Computed values

| compound | symmetry | method | result |
|---|---|---|---|
| monoclinic GaPSnSr2 | P21/m, #11 | r²SCAN+rVV10 | field gradient Vzz (Ga) 13.3 ×10²¹ V/m²; field gradient's asymmetry (Ga) 0.37; quadrupole coupling size (Ga) 55.1 MHz; highest NQR line (Ga) 28.1 MHz; field gradient Vzz (Sn) 6.45 ×10²¹ V/m²; field gradient's asymmetry (Sn) 0.93 |
| orthorhombic Cu5Sc6Zn | Cmmm, #65 | r2SCAN meta-GGA | field gradient Vzz (Zn) 0.53 ×10²¹ V/m²; field gradient's asymmetry (Zn) 0.88; quadrupole coupling size (Zn) 1.56 MHz; highest NQR line (Zn) 0.421 MHz |